Computed values

tetragonal Na3PS4 (P-421c) / DFT (PBE) / formation energy: -0.89 eV/atom